{"formula": "Y3Te2", "sg": "Pnma", "xc": "r²SCAN", "unit cell volume (20 atoms) [Å³]": 573.8}
{"formula": "AlIn6Sb7", "sg": "#160", "xc": "PET-OMAD-S (machine-learned potential)", "unit cell volume (hexagonal axes) [Å³]": 1419, "number of atoms in the cell": 42}